[r2SCAN] Au(NH₃)Br in P2₁/m: ε∞ = 3.83
[r²SCAN+rVV10] HgInTe₂Br in Pmn2₁: volume per atom = 35.7 Å³ per atom